DFT results

compound, symmetry, functional, magnetic moment [μB per formula unit]
Cl3Fe, Pm-3m, PBE, 0.00
Cd12Zn4SeS15, R3m, r²SCANh, 0.00